Formula; Space group; Theory; Remark; Result
PbErCuSe3; Pnma, No. 62; r2SCAN; 4f moments left out; magnetic moment 0.00 μB/formula unit
MnFe3Co2Ni4; Pmm2; SCAN+rVV10; another spin order may be lower; magnetic moment 18.78 μB per formula unit
beta-potassium ditelluride; P6_3/mmc, No. 194; r2SCAN+rVV10; -; magnetic moment 0.00 μB/formula unit
MnNi3Ga2; P-3m1, No. 164; PBEsol; other calculations of this phase find no net moment; net moment 3.85 μB/formula unit
CuPdO2; P4_2/mmc, No. 131; r2SCAN+U+rVV10; -; net moment 0.00 μB/formula unit
Ni4Be2GeSi; P4/mmm, No. 123; r2SCAN; -; net magnetic moment 0.00 μB/formula unit
Li24CoNb7O32; Cm, No. 8; HSEsol; the magnetic order is undecided; magnetic moment per formula unit 2.00 μB
Hf3TiCrN4; Cm, No. 8; PBEsol; -; total magnetic moment 0.23 μB/formula unit